Calculated properties

BeSiAsP [Cc, monoclinic] by r²SCAN with HSE06 band edges → p-type doping limit above the VBM -0.20 eV, EC − EF at the n-type dopability limit -0.03 eV
Ag₆SiO₄(SeO₄) [I4₁/amd, tetragonal] by r²SCAN with HSE06 band edges → p-type doping limit above the VBM -0.87 eV, EC − EF at the n-type dopability limit -0.63 eV